Computed values

MgZnSc6Ti8N16 [P222] by r2SCAN, for the best-conducting or the mean polarisation -> energy ħω_pl of the lowest plasma resonance (highest-conductivity or mean polarisation) 1.70 eV